DFT results

Compound; Space group; System; Functional; Remark; Result
ruarsite (RuAsS); P21/c; electrons; HSE06 + spin-orbit coupling; -; highest power factor over relaxation time (with a coefficient of at least 100 microvolt per K, 300 K) 6.9 ×10¹⁰ W/(m K² s)
monoclinic Cu₂CdSiSe₃S; Cm, No. 8; p-type conduction; r2SCAN + spin-orbit coupling; The undoped crystal's own electrons and holes change the coefficient by 10 μV/K or more up to 10¹⁸ per cm³ at 900 K, and the second set's often at heavier doping and lower temperature too. Those values hang on the gap, and on giving electrons and holes the same relaxation time. r2SCAN usually makes a gap too narrow. HSE06 gives these bands a gap of 1.64 eV; highest power factor over relaxation time (with a coefficient of at least 100 microvolt per K, 300 K) 20 ×10¹⁰ W/(m K² s)
monoclinic Sr₄Bi₂O; P2₁/m, No. 11; n-type conduction; r2SCAN + spin-orbit coupling; The undoped crystal's own electrons and holes change the coefficient by 10 μV/K or more up to 10¹⁸ per cm³ at 600 K and up to 10¹⁹ at 900 K, and the second set's often at heavier doping and lower temperature too. Those values hang on the gap, and on giving electrons and holes the same relaxation time. r2SCAN usually makes a gap too narrow. HSE06 gives these bands a gap of 0.14 eV; "highest power factor over relaxation time (with a coefficient of at least 100 microvolt per K, 300 K) 1.0 ×10¹⁰ W/(m K² s); highest power factor over relaxation time (with a coefficient of at least 100 microvolt per K, 600 K) 3.7 ×10¹⁰ W/(m K² s)"
orthorhombic Cs₂S₂; Immm, No. 71; p-type conduction; HSE06 + spin-orbit coupling; -; "highest power factor over relaxation time (300 K) 4.9 ×10¹⁰ W/(m K² s); highest power factor over relaxation time (600 K) 12 ×10¹⁰ W/(m K² s); highest power factor over relaxation time (900 K) 17 ×10¹⁰ W/(m K² s)"
orthorhombic Au₂O₃; Fdd2, No. 43; p-type conduction; HSE06 + spin-orbit coupling; -; "highest power factor over relaxation time (300 K) 14 ×10¹⁰ W/(m K² s); highest power factor over relaxation time (600 K) 24 ×10¹⁰ W/(m K² s); highest power factor over relaxation time (900 K) 26 ×10¹⁰ W/(m K² s)"
orthorhombic ZnGeAsP; I2₁2₁2₁, No. 24; p-type conduction; r2SCAN + spin-orbit coupling; The undoped crystal's own electrons and holes change the coefficient by 10 μV/K or more up to 10¹⁸ per cm³ at 900 K, and the second set's often at heavier doping and lower temperature too. Those values hang on the gap, and on giving electrons and holes the same relaxation time. r2SCAN usually makes a gap too narrow. HSE06 gives these bands a gap of 1.60 eV; "highest power factor over relaxation time (with a coefficient of at least 100 microvolt per K, 300 K) 9.2 ×10¹⁰ W/(m K² s); highest power factor over relaxation time (with a coefficient of at least 100 microvolt per K, 600 K) 36 ×10¹⁰ W/(m K² s)"
BaCaAl4O8; Imm2; electrons; r2SCAN + spin-orbit coupling; -; "highest power factor over relaxation time (300 K) 2.7 ×10¹⁰ W/(m K² s); highest power factor over relaxation time (600 K) 7.4 ×10¹⁰ W/(m K² s); highest power factor over relaxation time (900 K) 13 ×10¹⁰ W/(m K² s)"
trigonal GeSi₃O₈; P3₂21, No. 154; n-type conduction; r2SCAN + spin-orbit coupling; -; "highest power factor over relaxation time (300 K) 3.0 ×10¹⁰ W/(m K² s); highest power factor over relaxation time (600 K) 8.3 ×10¹⁰ W/(m K² s); highest power factor over relaxation time (900 K) 14 ×10¹⁰ W/(m K² s)"
monoclinic Mg₂HfZrN₄; P2/m, No. 10; p-type conduction; r2SCAN + spin-orbit coupling; -; "highest power factor over relaxation time (300 K) 18 ×10¹⁰ W/(m K² s); highest power factor over relaxation time (600 K) 48 ×10¹⁰ W/(m K² s); highest power factor over relaxation time (900 K) 80 ×10¹⁰ W/(m K² s)"
elpasolite Rb₂NaYF₆; Fm3̄m, No. 225; n-type conduction; r2SCAN + spin-orbit coupling; -; "highest power factor over relaxation time (300 K) 3.0 ×10¹⁰ W/(m K² s); highest power factor over relaxation time (600 K) 8.4 ×10¹⁰ W/(m K² s); highest power factor over relaxation time (900 K) 15 ×10¹⁰ W/(m K² s)"
monoclinic MgP₄; P2₁/c, No. 14; n-type conduction; r2SCAN + spin-orbit coupling; The undoped crystal's own electrons and holes change the coefficient by 10 μV/K or more up to 10¹⁸ per cm³ at 900 K, and the second set's often at heavier doping and lower temperature too. Those values hang on the gap, and on giving electrons and holes the same relaxation time. r2SCAN usually makes a gap too narrow. HSE06 gives these bands a gap of 1.20 eV; "highest power factor over relaxation time (300 K) 7.0 ×10¹⁰ W/(m K² s); highest power factor over relaxation time (600 K) 18 ×10¹⁰ W/(m K² s); highest power factor over relaxation time (900 K) 29 ×10¹⁰ W/(m K² s)"
rhombohedral CsPt₂Se₃; R3̄m, No. 166; n-type conduction; r2SCAN + spin-orbit coupling; The undoped crystal's own electrons and holes change the coefficient by 10 μV/K or more up to 10¹⁸ per cm³ at 900 K, and the second set's often at heavier doping and lower temperature too. Those values hang on the gap, and on giving electrons and holes the same relaxation time. r2SCAN usually makes a gap too narrow. HSE06 gives these bands a gap of 1.59 eV; "highest power factor over relaxation time (300 K) 9.9 ×10¹⁰ W/(m K² s); highest power factor over relaxation time (600 K) 25 ×10¹⁰ W/(m K² s); highest power factor over relaxation time (900 K) 38 ×10¹⁰ W/(m K² s)"
tetragonal Zn₂GeSiAs₄; I4̄2m, No. 121; p-type conduction; r2SCAN + spin-orbit coupling; The undoped crystal's own electrons and holes change the coefficient by 10 μV/K or more up to 10¹⁹ per cm³ at 300 K, up to 10²⁰ at 600 K and up to 10²⁰ at 900 K, and the second set's often at heavier doping and lower temperature too. Those values, of which some even have their sign reversed, hang on the overlap, and on giving electrons and holes the same relaxation time. r2SCAN can close a real gap. HSE06 gives these bands a gap of 0.35 eV; "highest power factor over relaxation time (300 K) 8.3 ×10¹⁰ W/(m K² s); highest power factor over relaxation time (600 K) 34 ×10¹⁰ W/(m K² s); highest power factor over relaxation time (900 K) 70 ×10¹⁰ W/(m K² s)"
tetragonal Ca₄GeS₅; I4, No. 79; n-type conduction; HSE06 + spin-orbit coupling; -; "highest power factor over relaxation time (with a coefficient of at least 100 microvolt per K, 300 K) 11 ×10¹⁰ W/(m K² s); highest power factor over relaxation time (with a coefficient of at least 100 microvolt per K, 600 K) 38 ×10¹⁰ W/(m K² s)"
Bi2Ti4O11; C2/c; electrons; r2SCAN + spin-orbit coupling; -; "highest power factor over relaxation time (300 K) 7.6 ×10¹⁰ W/(m K² s); highest power factor over relaxation time (600 K) 15 ×10¹⁰ W/(m K² s); highest power factor over relaxation time (900 K) 19 ×10¹⁰ W/(m K² s)"
trigonal LuCuS₂; P3m1, No. 156; n-type conduction; r2SCAN + spin-orbit coupling; -; "highest power factor over relaxation time (300 K) 27 ×10¹⁰ W/(m K² s); highest power factor over relaxation time (600 K) 72 ×10¹⁰ W/(m K² s); highest power factor over relaxation time (900 K) 110 ×10¹⁰ W/(m K² s)"
CuSbAs2; I-42d; electrons; HSE06 + spin-orbit coupling; -; highest power factor over relaxation time (with a coefficient of at least 100 microvolt per K, 600 K) 41 ×10¹⁰ W/(m K² s)
Ca2Ga2GeO7; P21; electrons; HSE06 + spin-orbit coupling; -; "highest power factor over relaxation time (300 K) 2.6 ×10¹⁰ W/(m K² s); highest power factor over relaxation time (600 K) 7.3 ×10¹⁰ W/(m K² s); highest power factor over relaxation time (900 K) 13 ×10¹⁰ W/(m K² s)"
Ge5Te4Se; I4/mmm; holes; HSE06 + spin-orbit coupling; -; "highest power factor over relaxation time (300 K) 34 ×10¹⁰ W/(m K² s); highest power factor over relaxation time (600 K) 86 ×10¹⁰ W/(m K² s); highest power factor over relaxation time (900 K) 140 ×10¹⁰ W/(m K² s)"
tetragonal Ca₂Sb; I4/mmm, No. 139; p-type conduction; HSE06 + spin-orbit coupling; -; "highest power factor over relaxation time (300 K) 12 ×10¹⁰ W/(m K² s); highest power factor over relaxation time (600 K) 19 ×10¹⁰ W/(m K² s); highest power factor over relaxation time (900 K) 21 ×10¹⁰ W/(m K² s)"
cubic La₃Au₃Sb₄; I4̄3d, No. 220; n-type conduction; r2SCAN + spin-orbit coupling; The undoped crystal's own electrons and holes change the coefficient by 10 μV/K or more up to 10¹⁸ per cm³ at 600 K and up to 10¹⁹ at 900 K, and the second set's often at heavier doping and lower temperature too. Those values hang on the gap, and on giving electrons and holes the same relaxation time. r2SCAN usually makes a gap too narrow. HSE06 gives these bands a gap of 0.77 eV; "highest power factor over relaxation time (300 K) 13 ×10¹⁰ W/(m K² s); highest power factor over relaxation time (600 K) 32 ×10¹⁰ W/(m K² s); highest power factor over relaxation time (900 K) 45 ×10¹⁰ W/(m K² s)"
monoclinic SrCa₃Ti₄O₁₂; Pm, No. 6; n-type conduction; HSE06 + spin-orbit coupling; -; "highest power factor over relaxation time (300 K) 21 ×10¹⁰ W/(m K² s); highest power factor over relaxation time (600 K) 58 ×10¹⁰ W/(m K² s); highest power factor over relaxation time (900 K) 93 ×10¹⁰ W/(m K² s)"
tetragonal Lu₂Ge₂O₇; -; n-type conduction; HSE06 + spin-orbit coupling; -; "highest power factor over relaxation time (300 K) 2.6 ×10¹⁰ W/(m K² s); highest power factor over relaxation time (600 K) 7.4 ×10¹⁰ W/(m K² s); highest power factor over relaxation time (900 K) 14 ×10¹⁰ W/(m K² s)"
orthorhombic Bi₂OSe₂; Cmc2₁, No. 36; p-type conduction; r2SCAN + spin-orbit coupling; The undoped crystal's own electrons and holes change the coefficient by 10 μV/K or more up to 10¹⁸ per cm³ at 600 K and up to 10¹⁹ at 900 K, and the second set's often at heavier doping and lower temperature too. Those values, of which some even have their sign reversed, hang on the gap, and on giving electrons and holes the same relaxation time. r2SCAN usually makes a gap too narrow. HSE06 gives these bands a gap of 0.79 eV; highest power factor over relaxation time (with a coefficient of at least 100 microvolt per K, 300 K) 6.1 ×10¹⁰ W/(m K² s)
monoclinic TiGe₂O₆; C2/c, No. 15; n-type conduction; r2SCAN + spin-orbit coupling; -; "highest power factor over relaxation time (300 K) 7.7 ×10¹⁰ W/(m K² s); highest power factor over relaxation time (600 K) 13 ×10¹⁰ W/(m K² s); highest power factor over relaxation time (900 K) 14 ×10¹⁰ W/(m K² s)"
hexagonal K₄I₂O₉; P6₃/mmc, No. 194; p-type conduction; r2SCAN + spin-orbit coupling; The holes are so heavy that they may hop rather than move in bands, which the calculation assumes; "highest power factor over relaxation time (300 K) 4.4 ×10¹⁰ W/(m K² s); highest power factor over relaxation time (600 K) 4.2 ×10¹⁰ W/(m K² s); highest power factor over relaxation time (900 K) 3.7 ×10¹⁰ W/(m K² s)"
monoclinic RhTeCl; C2/m, No. 12; n-type conduction; HSE06 + spin-orbit coupling; -; highest power factor over relaxation time (with a coefficient of at least 100 microvolt per K, 300 K) 27 ×10¹⁰ W/(m K² s)
monoclinic GaAlO₃; -; p-type conduction; r2SCAN + spin-orbit coupling; -; "highest power factor over relaxation time (300 K) 18 ×10¹⁰ W/(m K² s); highest power factor over relaxation time (600 K) 34 ×10¹⁰ W/(m K² s); highest power factor over relaxation time (900 K) 39 ×10¹⁰ W/(m K² s)"
Rb2SeCl6; Fm-3m; electrons; r2SCAN + spin-orbit coupling; -; "highest power factor over relaxation time (300 K) 12 ×10¹⁰ W/(m K² s); highest power factor over relaxation time (600 K) 29 ×10¹⁰ W/(m K² s); highest power factor over relaxation time (900 K) 40 ×10¹⁰ W/(m K² s)"
monoclinic SrCuSbOSe₂; P2₁/m, No. 11; n-type conduction; r2SCAN + spin-orbit coupling; The undoped crystal's own electrons and holes change the coefficient by 10 μV/K or more up to 10¹⁸ per cm³ at 900 K, and the second set's often at heavier doping and lower temperature too. Those values hang on the gap, and on giving electrons and holes the same relaxation time. r2SCAN usually makes a gap too narrow. HSE06 gives these bands a gap of 1.78 eV; "highest power factor over relaxation time (300 K) 11 ×10¹⁰ W/(m K² s); highest power factor over relaxation time (600 K) 21 ×10¹⁰ W/(m K² s); highest power factor over relaxation time (900 K) 30 ×10¹⁰ W/(m K² s)"
ScTiSbO6; P-31c; holes; HSE06 + spin-orbit coupling; -; "highest power factor over relaxation time (300 K) 21 ×10¹⁰ W/(m K² s); highest power factor over relaxation time (600 K) 40 ×10¹⁰ W/(m K² s); highest power factor over relaxation time (900 K) 45 ×10¹⁰ W/(m K² s)"
triclinic CaSn₂F₆; P1̄, No. 2; n-type conduction; HSE06 + spin-orbit coupling; -; "highest power factor over relaxation time (300 K) 9.1 ×10¹⁰ W/(m K² s); highest power factor over relaxation time (600 K) 23 ×10¹⁰ W/(m K² s); highest power factor over relaxation time (900 K) 34 ×10¹⁰ W/(m K² s)"